Simulation summary

Task: estimate the DFT (r2SCAN) result for LaYNi4Sn2 (P-6m2).
Answer: calculated band gap with spin-orbit coupling 0.00 eV

Q: What does DFT (r2SCAN) give for CaLaAu2 (P2_1/m)?
A: The calculated band gap with spin-orbit coupling is 0.00 eV.

Q: What does hybrid DFT (HSE06) give for Ba4Bi3SbO12 (C2/m)?
A: The calculated band gap with spin-orbit coupling is 1.33 eV.

Task: estimate the hybrid DFT (HSE06) result for GaSn4Se6 (Cc).
Answer: calculated band gap with spin-orbit coupling 0.00 eV